Computed values

compound	space group	theory	remark	result
Ag2GeSe2S	Cmc21	HSE06+SOC	-	intrinsic a-axis conductivity normalised by the relaxation time τ at 600 K 0.00014 ×10¹⁸ per Ω m s; intrinsic a-axis conductivity normalised by the relaxation time τ at 900 K 0.0072 ×10¹⁸ per Ω m s; conductivity-to-relaxation-time ratio (undoped, b direction, 600 K) 0.00013 ×10¹⁸ per Ω m s; conductivity-to-relaxation-time ratio (undoped, b direction, 900 K) 0.0069 ×10¹⁸ per Ω m s; relaxation-time-normalized electrical conductivity of the undoped crystal parallel to the c axis at 600 K 0.00020 ×10¹⁸ per Ω m s; relaxation-time-normalized electrical conductivity of the undoped crystal parallel to the c axis at 900 K 0.011 ×10¹⁸ per Ω m s
IrS2	Pnma	HSE06+SOC	-	conductivity-to-relaxation-time ratio (undoped, b direction, 600 K) 0.00025 ×10¹⁸ per Ω m s; conductivity-to-relaxation-time ratio (undoped, b direction, 900 K) 0.016 ×10¹⁸ per Ω m s
stannite Cu2ZnGeTe4	-	r2SCAN+SOC	The undoped crystal's own electrons and holes change the coefficient by 10 μV/K or more up to 10²⁰ per cm³ at 300 K, up to 10²⁰ at 600 K and up to 10²⁰ at 900 K, and the second set's often at heavier doping and lower temperature too. Those values, of which some even have their sign reversed, hang on the overlap, and on giving electrons and holes the same relaxation time. r2SCAN can close a real gap. HSE06 gives these bands a gap of 0.22 eV	intrinsic a-axis conductivity normalised by the relaxation time τ at room temperature 11 ×10¹⁸ per Ω m s; intrinsic a-axis conductivity normalised by the relaxation time τ at 600 K 13 ×10¹⁸ per Ω m s; intrinsic a-axis conductivity normalised by the relaxation time τ at 900 K 16 ×10¹⁸ per Ω m s; relaxation-time-normalized electrical conductivity of the undoped crystal parallel to the c axis at room temperature 9.0 ×10¹⁸ per Ω m s; relaxation-time-normalized electrical conductivity of the undoped crystal parallel to the c axis at 600 K 11 ×10¹⁸ per Ω m s; relaxation-time-normalized electrical conductivity of the undoped crystal parallel to the c axis at 900 K 13 ×10¹⁸ per Ω m s
AgGaTeSe	I212121	HSE06+SOC	-	intrinsic a-axis conductivity normalised by the relaxation time τ at 600 K 2.9e-05 ×10¹⁸ per Ω m s; intrinsic a-axis conductivity normalised by the relaxation time τ at 900 K 0.0027 ×10¹⁸ per Ω m s; conductivity-to-relaxation-time ratio (undoped, b direction, 600 K) 2.6e-05 ×10¹⁸ per Ω m s; conductivity-to-relaxation-time ratio (undoped, b direction, 900 K) 0.0024 ×10¹⁸ per Ω m s; relaxation-time-normalized electrical conductivity of the undoped crystal parallel to the c axis at 600 K 3e-05 ×10¹⁸ per Ω m s; relaxation-time-normalized electrical conductivity of the undoped crystal parallel to the c axis at 900 K 0.0028 ×10¹⁸ per Ω m s